Simulation summary

Q: What does r²SCAN give for Nb₃Hg₂ [I4/mmm]?
A: The DOS within ~0.4 eV of E_F is 0.599 states/eV per atom, the Voigt–Reuss–Hill shear modulus is 44.62 GPa, the VRH-averaged elastic modulus E is 119.6 GPa, the Voigt-Reuss-Hill Poisson ratio ν_VRH is 0.340, the longitudinal sound velocity v_l (polycrystalline) is 3.958 km s⁻¹ and the polycrystalline shear wave velocity is 1.948 km s⁻¹.

Q: What does r2SCAN+rVV10 give for TaWS₂Se₂ [P3m1]?
A: The DOS within ~0.4 eV of E_F is 0.348 states/eV per atom.

Task: estimate the GGA-PBEsol result for Co₂PtTiGe [Amm2] (under 6 GPa pressure).
Answer: DOS within ~0.4 eV of E_F 0.847 states/eV per atom and highest spin moment of any atom 1.037 μ_B

Q: What does rMS-RPBEl give for V₂PtSi₂ [P4/mbm]?
A: The DOS within ~0.4 eV of E_F is 0.692 states/eV per atom.

Q: What does GGA-PBEsol give for Mg₂LaYPd₂Si₄ [C222]?
A: The DOS within ~0.4 eV of E_F is 0.251 states/eV per atom, the Voigt–Reuss–Hill shear modulus is 64.30 GPa, the VRH-averaged elastic modulus E is 160.3 GPa, the maximum phonon frequency at Γ (simulation cell) is 456.9 1/cm, the ΔH_mix relative to MgLaPdSi₂ (I4̄m2) and MgYPdSi₂ (I4̄m2) is 8.099 meV atom⁻¹ and the Voigt-Reuss-Hill Poisson ratio ν_VRH is 0.247.

Q: What does rMS-RPBEl give for CGe13Si2 [P3m1]?
A: The DOS within ~0.4 eV of E_F is 0.060 states/eV per atom.

Task: estimate the GGA-PBEsol result for germanium incorporated on the antimony sublattice in MgPt₇Sb₂P₂ [C2/m] (substitution level 1/8).
Answer: DOS within ~0.4 eV of E_F 0.391 states/eV per atom

Q: What does vdW-DF2 give for Al₃B₅N₅P₃ [P3m1]?
A: The DOS within ~0.4 eV of E_F is 0.291 states/eV per atom.

Q: What does HSE give for the neutral niobium vacancy in Ba₃Nb₄O₁₂ [Im3̄m] (cell size N_atoms = 38)?
A: The DOS within ~0.4 eV of E_F is 0.169 states/eV per atom.

Task: estimate the SCAN+rVV10 result for Ba₂S [P4/nmm].
Answer: DOS within ~0.4 eV of E_F 0.762 states/eV per atom

Task: estimate the MS1 result for Ti₂Nb₃Fe [R3̄m].
Answer: DOS within ~0.4 eV of E_F 0.829 states/eV per atom

Task: estimate the rev-vdW-DF2 result for VW [Pm3̄m] (superlattice period 1 + 1).
Answer: DOS within ~0.4 eV of E_F 0.889 states/eV per atom, direction-averaged Drude plasma frequency 7.787 eV and mean ρ_0 × λ over crystal directions 6.058 10⁻¹⁶ Ω m²